First-principles data

Formula; Space group; System; Theory; Remark; Energy of formation [eV]
ε-Au3In; -; neutral point defect V(In), In-rich; r2SCAN; ends as Au on In's site beside a vacancy of Au; 1.04
Hf2Ti3Rh; R-3m; neutral point defect Ti(Hf), 24-atom cell, from the pure elements; PET-OMAD-S (machine-learned potential); -; 0.28